At the r2SCAN + SOC level, mobile holes (h⁺) in Al(OH)₂Cl·2H₂O (C2/c) (remark: The holes are so heavy that they may hop rather than move in bands, which the calculation assumes) shows a peak relaxation-time-normalized power factor at room temperature of 5.8 ×10¹⁰ W/(m K² s), a peak relaxation-time-normalized power factor at 600 K of 3.9 ×10¹⁰ W/(m K² s) and a peak relaxation-time-normalized power factor at 900 K of 3.3 ×10¹⁰ W/(m K² s).

At the DFT-r2SCAN level, Cs6Rb2HfSnO8 (P1) shows a theoretical density of 5.08 g/cc, an energy relative to competing phases of 29 meV per atom and a cohesive energy (E_coh) of 4.01 eV per atom.

According to r2SCAN+U, Cs₄CaNi₃F₁₂ (R3̄m) (T/K = 300) has a heat-carrier mean free path (median) of 18 nm, a median group speed of heat-conducting phonon modes of 2.0 km s⁻¹ and a median τ_ph (heat carriers) of 8.5 ps.

At the DFT-r2SCAN level, AlGe (P4/mmm) shows an enthalpy of formation of 0.3 eV per atom.

According to DFT-PBEsol, the (101) surface of HfTi₂Ge₂ (P4/mbm) (film thickness 12.2 Å) has a work function Φ of 3.8 eV.

According to G0W0+BSE, CSe₂ (P4₂/mnm) has a binding energy E_b of the lowest-energy direct exciton of 1.602 eV, an optical gap (lowest bright exciton) of 3.131 eV and a RI at 589 nm (incl. excitons) of 2.049.

According to r2SCAN+rVV10, Na5Al32Ge4 (P-4m2) has a theoretical density of 2.89 g/cc, an energy relative to competing phases of 36 meV per atom, a cohesive energy (E_coh) of 3.50 eV per atom and a DOS(E_F) of 0.33 per eV per atom.

According to DFT-r2SCAN, BaSr₂In₆O₁₂ (P6̄) has a one-dimensional r.m.s. amplitude of vibration of barium atoms at 0 K of 0.040 angstrom, a one-dimensional r.m.s. amplitude of vibration of strontium atoms at 0 K of 0.037 angstrom, a one-dimensional r.m.s. amplitude of vibration of indium atoms at 0 K of 0.033 angstrom and a one-dimensional r.m.s. amplitude of vibration of oxygen atoms at 0 K of 0.056 angstrom.

At the r2SCAN with HSE06 band edges level, P on N's site in LiN3 (C2/m) (site 2d at 0 0.5 0.5) shows a (+/0) level relative to the valence band maximum of 1.22 eV, a (+/0) level's depth below the conduction band minimum of 3.80 eV, a (0/−) level relative to the valence band maximum of 2.82 eV, a (0/−) level's depth below the conduction band minimum of 2.20 eV, a (−/2−) level relative to the valence band maximum of 4.33 eV and a (−/2−) level's depth below the conduction band minimum of 0.69 eV.

At the DFT-HSE06 level, the (101) surface of La₂Ni₂Ag (P4/mbm) (film thickness 11.8 Å) (remark: doubtful: it includes the strain energy of another functional's geometry) shows a surface energy σ of 1.1 J/m^2.

According to DFT-r2SCAN, an interstitial beryllium atom (Beᵢ) in Ta₃Al₂N (P4₁32) has a change in total magnetic moment of the cell on adding one Be atom of 0.00 μB.

At the r2SCAN with HSE06 band edges level, a tellurium vacancy (V(Te)) in BaSrAg₂Te₂F₂ (P4mm) (Wyck. 1a, frac. coords. 0 0 0.81) (remark: further charges may be stable) shows a PL band width W(300 K) for electron capture by the +2 state of 0.55 eV.

According to r2SCAN+U, Li₂NiGaO₄ (P2/m) has a magnetization of 0.17 T.

According to DFT-HSE06, RbGe₃NbO₉ (P6̄c2) has a calculated band gap of 5.1 eV.

According to r2SCAN+rVV10, TlNiS (P2₁/c) has a V_zz(Tl) of -24.7 ×10²¹ V/m², an electric field gradient asymmetry η at the thallium nucleus of 0.46, a V_zz(Ni) of -1.80 ×10²¹ V/m², an electric field gradient asymmetry η at the nickel nucleus of 0.68, an absolute value of eQV_zz/h at the nickel nucleus of 7.06 MHz and a highest Ni NQR frequency of 3.79 MHz.

At the DFT-HSE06 level, KTeF₅ (Pbcm) shows a calculated band gap of 6.9 eV.